DFT results

Calculations on monoclinic ScNb2C2 [No. 15] with DFT (r2SCAN) yield an average Sc Bader charge of 1.60 e, an average Nb Bader charge of 1.18 e and an average C Bader charge of -1.98 e.
With DFT (r2SCAN), we obtain for orthorhombic NiAl4 [No. 74] a current spin polarisation (positive for majority spin) of 0.00 %, a ħω_p (minimum over directions) of 2.87 eV, a free-carrier plasma frequency along the direction where it is highest of 4.73 eV, a ρ × λ of 22.7 10⁻¹⁶ Ω m², a resistivity–mean free path product along the most favorable axis of 16.7 10⁻¹⁶ Ω m² and a ρ0λ along the worst transport axis of 36.3 10⁻¹⁶ Ω m².
Calculations on monoclinic BaIn4Bi2 [No. 12] with DFT (PBEsol) yield a lowest zone-centre optic mode frequency (negative when imaginary) of 30.55 cm^-1.
With DFT (LDA), we obtain for the (110) facet of cubic SrReF6 [No. 225] (9.2 Å film) a calculated band-gap energy of 0.00 eV.